First-principles data

Calculations on the Sc2C (11-20) surface (space group #164) (9.9 Å thin film) with SOGGA yield a DOS within ~0.2 eV of EF of 0.847 states/eV per atom. Calculations on SrY2Ni4Ga2 (space group #12) with DFT (r2SCAN) yield an elastic stiffness constant C11 of 116 GPa, an elastic stiffness constant C12 of 59.3 GPa, an elastic stiffness constant C13 of 61.0 GPa, an elastic stiffness constant C22 of 163 GPa, an elastic stiffness constant C23 of 76.3 GPa and an elastic stiffness constant C33 of 142 GPa. Calculations on interstitial F in CsBiF6 (space group R-3) with r2SCAN with HSE06 band edges yield a ZPL (h⁺ capture at q = -1) of 3.23 eV, a Franck–Condon shift for hole capture at charge -1 of 1.10 eV, an average vibrational quantum for hole capture by a center of charge -1 of 22 meV, a lower limit on the Huang–Rhys factor for hole capture by a center of charge -1 of 50.1, a classical barrier for nonradiative hole capture in charge state -1 of 1.03 eV and a free-to-bound emission peak (radiative hole capture, initial q = -1) of 2.13 eV. With r2SCAN with HSE06 band edges, we obtain for H(i) in SrMoO4 (space group #14) a ZPL (h⁺ capture at q = 0) of 4.30 eV, a Franck–Condon shift for hole capture at charge 0 of 1.36 eV, an average vibrational quantum for hole capture by a center of charge 0 of 61 meV, a classical barrier for nonradiative hole capture in charge state 0 of 1.57 eV, a free-to-bound emission peak (radiative hole capture, initial q = 0) of 2.93 eV and an emission FWHM at 300 K for hole capture in charge state 0 of 0.75 eV. Calculations on La4HfN5 (space group #79) with DFT (r2SCAN) yield an unscreened free-carrier plasma energy ħω_p of 2.74 eV, a lowest principal unscreened plasma frequency of 2.51 eV, a lowest volume plasmon energy Ep of 1.20 eV, an extent of the optically clear region above the plasmon energy of 0.63 eV, a percentage of solar radiation absorbed by an opaque slab of 72 % and a visible transmittance T_vis at a film thickness of 10 nm of 70 %. Calculations on Ge2NiF6 (space group #147) with rVV10+SOC yield a total magnetic moment per atom of 0.22 μB per atom. Calculations on La3Ru2Zn9 (space group #71) with DFT (r2SCAN) yield an elastic stiffness constant C11 of 153 GPa, an elastic stiffness constant C12 of 55.8 GPa, an elastic stiffness constant C13 of 62.4 GPa, an elastic stiffness constant C22 of 92.1 GPa, an elastic stiffness constant C23 of 55.8 GPa and an elastic stiffness constant C33 of 84.2 GPa. Calculations on Ba3WN4 (space group #61) with r2SCAN shifted to the HSE06 gap yield a refractive index for 589 nm light polarised parallel to the a-axis of 2.37, a refractive index along the b axis at 589 nm of 2.41 and an index of refraction for c-polarized light (589 nm) of 2.44. With r2SCAN+rVV10 shifted to the HSE06 gap, we obtain for Au2GeTe2 (space group #14) a refractive index along the b axis at 589 nm of 3.50, a refractive index (589 nm, 48° from c) of 4.04 and a refractive index n at 40° from [100] (λ = 589 nm) of 4.22. With r2SCAN+rVV10 with HSE06 band edges, we obtain for V(Ba) in Ba3S4I2 (space group #15) (4e site (0, 0.18, 0.25), in equilibrium with the decomposition products of the host) (remark: further charges may be stable) a formation energy with the Fermi level at midgap of 0.83 eV. With hybrid DFT (HSE06), we obtain for K2CaThS4 (space group #10) a calculated band gap of 3.24 eV. With PET-OMat-S (machine-learned potential), we obtain for RuCo4AlSi4 (space group Amm2) an E_f of -0.49 eV/atom. Calculations on MgNi3Zn2 (space group #123) with DFT (r2SCAN) yield an E_f of -0.20 eV/atom. With DFT (r2SCAN), we obtain for AuAlTe2 (space group I-42d) a lowest optical phonon frequency at Γ (imaginary shown as negative) of 19.20 cm⁻¹. Calculations on YAgBi2S5 (space group #36) with r2SCAN and r2SCAN+rVV10 yield a wavenumber of the highest-lying longitudinal polar phonon of 334 cm⁻¹. With r2SCAN+rVV10, we obtain for La2SiTe (space group #194) a partial DOS of La 5d states at EF per eV and La atom of 0.068, a partial DOS of La 4f states at EF per eV and La atom of 0.012, a partial DOS of Si 3p states at EF per eV and Si atom of 0.084, a partial DOS of Te 5s states at EF per eV and Te atom of 0.00 and a partial DOS of Te 5p states at EF per eV and Te atom of 0.030. With hybrid DFT (HSE06), we obtain for In4Sn3 (space group #11) a calculated band gap of 0.00 eV. Calculations on BaPbF4 (space group P4/mmm) with DFT (r2SCAN) yield a r²SCAN energy gap without spin-orbit interaction of 4.44 eV. With HISS, we obtain for Mn2FePtNi8 (space group #8) a DOS within ~0.4 eV of EF of 0.190 states/eV per atom, a spin polarization near EF of 2.41 % and a highest spin magnetic moment among all atomic sites of 4.033 Bohr magnetons. With DFT (r2SCAN), we obtain for YAg4In (space group #216) a Re(ε) at 633 nm of -24 and an imaginary part of the dielectric function at 633 nm of 34. Calculations on Hf2Nb2Zn (space group #139) with PET-OMat-S (machine-learned potential) (remark: without LO-TO splitting) yield a highest phonon wavenumber at q = 0 (without LO–TO splitting) of 217 cm⁻¹. With r2SCAN+rVV10, we obtain for R3m GeTe(11-20) on Fm-3m LiCl(100) an interfacial work of separation of 0.23 J/m2, a shortest interatomic distance across the interface of 3.32 Å and an interface dipole potential of 0.22 eV. Calculations on LiCu3 (space group I4/mmm) with DFT (r2SCAN) yield a calculated band gap of 0.00 eV. With r2SCAN+rVV10, we obtain for Cs2AgI (space group #63) a L* of 56, a redness (a*) of 4, a CIELAB b* (+ yellow, − blue) of 13 and a C*ab of 13.